Simulation summary

crystal, symmetry, functional, conventional cell volume (20 atoms) [Å³]
SrPb4Se2S3, Immm, HSE06, 559.6